First-principles data

| compound | symmetry | theory | K0 [GPa] |
|---|---|---|---|
| TiV11B8C4 | Cmmm | DFT-r2SCAN | 283 |
| Ru3CuGa4 | R-3m, #166 | SevenNet-l3i5 (machine-learned potential) | 157 |
| ZnAl2SnO6 | P-3m1, #164 | rev-vdW-DF2 | 90 |
| Ca2LaAg6 | P6/mmm, #191 | DFT-r2SCAN | 50 |